DFT results

[DFT (r2SCAN)] YNb4N6 (Cmcm): E above hull = 36 meV per atom, cohesive energy (E_coh) = 6.70 eV/atom, total density of states (TDOS) at EF = 0.20 per eV per atom, Sommerfeld parameter γ from the bare DOS at EF = 5.2 mJ/(mol K²), ρ = 7.24 g/cm3
[DFT (r2SCAN)] NbV2Mo (Pmma): E above hull = 70 meV per atom, cohesive energy (E_coh) = 5.39 eV/atom, total density of states (TDOS) at EF = 1.02 per eV per atom, Sommerfeld parameter γ from the bare DOS at EF = 9.64 mJ/(mol K²), ρ = 8.03 g/cm3
[DFT (r2SCAN)] La5In2Ga (Pbam): E above hull = 13 meV per atom, cohesive energy (E_coh) = 3.95 eV/atom, total density of states (TDOS) at EF = 0.67 per eV per atom, Sommerfeld parameter γ from the bare DOS at EF = 12.72 mJ/(mol K²), ρ = 6.48 g/cm3
[r2SCAN+rVV10] Y4PTe2Se (P2/m): E above hull = 8 meV per atom, cohesive energy (E_coh) = 5.41 eV/atom, total density of states (TDOS) at EF = 0.37 per eV per atom, Sommerfeld parameter γ from the bare DOS at EF = 6.88 mJ/(mol K²), ρ = 5.75 g/cm3, formation energy with SOC = -1.830 eV/atom
[DFT (r2SCAN)] Ti2AgAl3 (R-3m): E above hull = 63 meV per atom, cohesive energy (E_coh) = 4.16 eV/atom, total density of states (TDOS) at EF = 0.40 per eV per atom, Sommerfeld parameter γ from the bare DOS at EF = 5.70 mJ/(mol K²), ρ = 4.85 g/cm3
[DFT (r2SCAN)] ZrAgZn (C2/m): E above hull = 68 meV per atom, cohesive energy (E_coh) = 3.50 eV/atom, total density of states (TDOS) at EF = 0.58 per eV per atom, Sommerfeld parameter γ from the bare DOS at EF = 4.14 mJ/(mol K²), ρ = 8.07 g/cm3
[DFT (r2SCAN)] Sc3NiC4 (Immm): E above hull = 0.0 meV per atom, cohesive energy (E_coh) = 6.44 eV/atom, total density of states (TDOS) at EF = 0.21 per eV per atom, Sommerfeld parameter γ from the bare DOS at EF = 4.00 mJ/(mol K²), ρ = 4.52 g/cm3; vs lab value: Sommerfeld coefficient = 7.704 mJ/(mol K²) (specific heat)
[r2SCAN+rVV10] Sr8Ag2N (C2/m): E above hull = 58 meV per atom, cohesive energy (E_coh) = 2.66 eV/atom, total density of states (TDOS) at EF = 0.56 per eV per atom, Sommerfeld parameter γ from the bare DOS at EF = 14.5 mJ/(mol K²), ρ = 3.53 g/cm3
[DFT (r2SCAN)] InMo6Se4S4 (P1): E above hull = 15 meV per atom, cohesive energy (E_coh) = 4.57 eV/atom, total density of states (TDOS) at EF = 0.50 per eV per atom, Sommerfeld parameter γ from the bare DOS at EF = 17.7 mJ/(mol K²), ρ = 6.24 g/cm3
[DFT (r2SCAN)] ScIr2Si2 (I4/mmm): E above hull = 0.0 meV per atom, cohesive energy (E_coh) = 6.58 eV/atom, total density of states (TDOS) at EF = 0.38 per eV per atom, Sommerfeld parameter γ from the bare DOS at EF = 4.45 mJ/(mol K²), ρ = 10.33 g/cm3, formation energy with SOC = -1.037 eV/atom
[DFT (r2SCAN)] Ce3Rh4Si4 (Immm): E above hull = 3 meV per atom, cohesive energy (E_coh) = 5.83 eV/atom, total density of states (TDOS) at EF = 1.02 per eV per atom, Sommerfeld parameter γ from the bare DOS at EF = 26.5 mJ/(mol K²), ρ = 7.61 g/cm3
[r2SCAN+rVV10] Hg3Ga2I2 (P2/m): E above hull = 115 meV per atom, cohesive energy (E_coh) = 1.70 eV/atom, total density of states (TDOS) at EF = 0.21 per eV per atom, Sommerfeld parameter γ from the bare DOS at EF = 3.43 mJ/(mol K²), ρ = 7.46 g/cm3, formation energy with SOC = -0.097 eV/atom
[DFT (r2SCAN)] HfTi2Nb (P2_1/m): E above hull = 88 meV per atom, cohesive energy (E_coh) = 5.47 eV/atom, total density of states (TDOS) at EF = 1.07 per eV per atom, Sommerfeld parameter γ from the bare DOS at EF = 10.12 mJ/(mol K²), ρ = 8.13 g/cm3, formation energy with SOC = 0.072 eV/atom
[r2SCAN+rVV10] VSeS (R-3m): E above hull = 43 meV per atom, cohesive energy (E_coh) = 4.51 eV/atom, total density of states (TDOS) at EF = 0.32 per eV per atom, Sommerfeld parameter γ from the bare DOS at EF = 2.28 mJ/(mol K²), ρ = 4.65 g/cm3
[DFT (r2SCAN)] MnPt8 (I4/mmm): E above hull = 0.0 meV per atom, cohesive energy (E_coh) = 5.65 eV/atom, total density of states (TDOS) at EF = 0.87 per eV per atom, Sommerfeld parameter γ from the bare DOS at EF = 18.45 mJ/(mol K²), ρ = 19.69 g/cm3, formation energy with SOC = -0.234 eV/atom
[DFT (r2SCAN)] Mn8Sn2B3 (Pmmn): E above hull = 78 meV per atom, cohesive energy (E_coh) = 4.09 eV/atom, total density of states (TDOS) at EF = 0.41 per eV per atom, Sommerfeld parameter γ from the bare DOS at EF = 12.5 mJ/(mol K²), ρ = 7.04 g/cm3, formation energy with SOC = -0.169 eV/atom
[DFT (r2SCAN)] Y4IrAl3 (Pmm2): E above hull = 68 meV per atom, cohesive energy (E_coh) = 4.88 eV/atom, total density of states (TDOS) at EF = 0.73 per eV per atom, Sommerfeld parameter γ from the bare DOS at EF = 13.68 mJ/(mol K²), ρ = 5.44 g/cm3, formation energy with SOC = -0.582 eV/atom
[DFT (r2SCAN)] V5As4 (I4/m): E above hull = 36 meV per atom, cohesive energy (E_coh) = 4.47 eV/atom, total density of states (TDOS) at EF = 0.49 per eV per atom, Sommerfeld parameter γ from the bare DOS at EF = 10.35 mJ/(mol K²), ρ = 6.59 g/cm3
[DFT (r2SCAN)] In2GaSn3 (C2/m): E above hull = 110 meV per atom, cohesive energy (E_coh) = 2.79 eV/atom, total density of states (TDOS) at EF = 0.45 per eV per atom, Sommerfeld parameter γ from the bare DOS at EF = 6.42 mJ/(mol K²), ρ = 6.82 g/cm3, formation energy with SOC = 0.110 eV/atom
[DFT (r2SCAN)] CaPtAu3 (Cmcm): E above hull = 57 meV per atom, cohesive energy (E_coh) = 4.13 eV/atom, total density of states (TDOS) at EF = 0.35 per eV per atom, Sommerfeld parameter γ from the bare DOS at EF = 4.15 mJ/(mol K²), ρ = 13.59 g/cm3, formation energy with SOC = -0.518 eV/atom
[DFT (r2SCAN)] MgAg14Ge (Amm2): E above hull = 35 meV per atom, cohesive energy (E_coh) = 2.86 eV/atom, total density of states (TDOS) at EF = 0.28 per eV per atom, Sommerfeld parameter γ from the bare DOS at EF = 10.7 mJ/(mol K²), ρ = 9.60 g/cm3
[DFT (r2SCAN)] Pd3Ag3Au2 (Immm): E above hull = 16 meV per atom, cohesive energy (E_coh) = 3.57 eV/atom, total density of states (TDOS) at EF = 0.27 per eV per atom, Sommerfeld parameter γ from the bare DOS at EF = 5.04 mJ/(mol K²), ρ = 13.15 g/cm3, formation energy with SOC = -0.099 eV/atom
[DFT (r2SCAN)] KPt5Ge2 (Immm): E above hull = 1 meV per atom, cohesive energy (E_coh) = 5.04 eV/atom, total density of states (TDOS) at EF = 0.38 per eV per atom, Sommerfeld parameter γ from the bare DOS at EF = 7.12 mJ/(mol K²), ρ = 13.58 g/cm3, formation energy with SOC = -0.379 eV/atom
[DFT (r2SCAN)] MnPtRhO6 (P-31c): E above hull = 169 meV per atom, cohesive energy (E_coh) = 4.52 eV/atom, total density of states (TDOS) at EF = 0.36 per eV per atom, Sommerfeld parameter γ from the bare DOS at EF = 7.65 mJ/(mol K²), ρ = 8.33 g/cm3, formation energy with SOC = -1.041 eV/atom